Calculated properties

crystal	symmetry	method	result
Sc2CoAs	Amm2	HSE06	volume of the unit cell 137.7 Å³; number of formula units Z 2; volume per atom 17.21 Å³
Mg3B6C8	No. 15	r2SCAN	unit cell volume 639.2 Å³; number of formula units Z 4
SnTe	No. 187	LDA	conventional cell volume 59.53 Å³; number of atoms in the cell 2
NaBiS2	No. 15	rev-vdW-DF2	unit cell volume (Z = 4) 377.3 Å³